| Crystal | Space group | Functional | Remark | Result |
|---|---|---|---|---|
| AlRu<sub>2</sub>Fe | R-3m | HSE06 | - | cell volume (hexagonal axes) 157.2 Å³; number of formula units Z 3 |
| PtCrMo<sub>2</sub>N | P4/mmm | LDA | - | cell volume (5 atoms) 61.42 Å³ |
| BiYGeO<sub>5</sub> | Pbca | r2SCAN | - | cell volume (64 atoms) 904.3 Å³ |
| ordered W<sub>0.5</sub>Mo<sub>0.5</sub> | Cmme | r2SCAN | - | cell volume (8 atoms) 126.7 Å³ |
| HfSnO<sub>4</sub> | Cmmm | PBE | - | cell volume (12 atoms) 152.2 Å³ |
| AlGa<sub>3</sub>N<sub>4</sub> | Amm2 | GFN1-xTB (tight binding) | - | cell volume 204.2 Å³; number of formula units Z 2 |
| GaAgHf | P-6m2 | r2SCAN+SOC | - | cell volume (3 atoms) 53.42 Å³ |
| ε-V<sub>4</sub>Ag<sub>2</sub>O<sub>11</sub> | C2/m | r2SCAN | - | cell volume (34 atoms) 406.6 Å³ |
| AlPO4 | Cmmm | r2SCAN | - | cell volume 96.36 Å³; number of formula units Z 2 |
| magnesite (MgCO3) | R-3c | PET-MAD-S 1.6 (machine-learned potential) | - | cell volume (hexagonal axes) 278.5 Å³; number of atoms in the cell 30 |
| RhPt2Zn3 | P4/mmm | r2SCAN | - | cell volume (Z = 1) 82.72 Å³ |
| elpasolite YbNaCs<sub>2</sub>Cl<sub>6</sub> | - | r2SCAN | - | cell volume 1219 Å³; number of formula units Z 4 |
| In<sub>2</sub>AsSb | P3m1 | PET-OMat-S+D3(BJ) (machine-learned potential) | - | cell volume 127.3 Å³; number of formula units Z 1; volume per atom 31.82 Å³ |
| TiNi austenite | - | MEAM (force field) | - | cell volume 26.98 Å³; number of formula units Z 1 |
| Ca4AuZn3 | P4/mmm | r2SCAN | - | cell volume 193.0 Å³; number of formula units Z 1 |
| SrCaCdAsSb | Cmc21 | r2SCAN | - | cell volume (20 atoms) 591.5 Å³ |
| Hg₄SSeTe₂ | P3m1, no. 156 | PBEsol | - | cell volume 245.6 Å³; number of formula units Z 1; volume per atom 30.70 Å³ |
| Ni<sub>2</sub>WNbB<sub>2</sub> | Pmn2<sub>1</sub> | PBE | - | cell volume 128.9 Å³; number of atoms in the cell 12; volume per atom 10.74 Å³ |
| Sc2GaAl3 | Pmm2 | GAM | - | cell volume 104.4 Å³; number of formula units Z 1 |
| AuIn3 | Pmmn | PET-OMat-S (machine-learned potential) | doubtful: it relaxed to a cell whose proportions differ from the given one's by over 8% | cell volume (Z = 2) 200.3 Å³; volume per atom 25.04 Å³ |
| CoKF<sub>4</sub> | P4/mbm | r2SCAN+U | - | cell volume (12 atoms) 173.3 Å³ |
| C<sub>4</sub>N<sub>6</sub> | Cmce | r2SCAN+D3(BJ) | - | cell volume (40 atoms) 544.0 Å³ |
| BaNaSb | F-43m | MS2 | - | cell volume (12 atoms) 488.6 Å³; volume per atom 40.72 Å³ |
| AgLiNi<sub>4</sub>Zr<sub>4</sub> | P4/mbm | PET-OMat-S (machine-learned potential) | - | cell volume 333.9 Å³; number of formula units Z 2 |
| Sn<sub>3</sub>CuZr<sub>5</sub> | P6<sub>3</sub>/mcm | PBEsol | - | cell volume (Z = 2) 369.7 Å³ |
| InLuSe<sub>2</sub> | R-3m | rev-vdW-DF2 | - | cell volume (hexagonal axes, Z = 3) 326.5 Å³ |
| In$_2$GaAlN$_4$ | I-4, tetragonal | GFN1-xTB (tight binding) | - | cell volume (16 atoms) 234.5 Å³; volume per atom 14.66 Å³ |
| HfLuGe<sub>4</sub> | Pm | BEEF-vdW | - | cell volume (6 atoms) 115.4 Å³; volume per atom 19.23 Å³ |
| Na<sub>2</sub>O | Pnma | PET-OMAD-S (machine-learned potential) | - | cell volume (Z = 4) 159.1 Å³ |
| ZnAl2Se4 | Fd-3m | revPBE | - | cell volume 1247 Å³; number of formula units Z 8 |
| AlBN<sub>2</sub> | Pm | rev-vdW-DF2 | - | cell volume 38.14 Å³; number of atoms in the cell 4 |
| GeSe<sub>2</sub> | R-3m | r2SCAN+rVV10 | doubtful: it relaxed to a cell whose proportions differ from the given one's by over 8% | cell volume (hexagonal axes) 211.2 Å³; number of atoms in the cell 9 |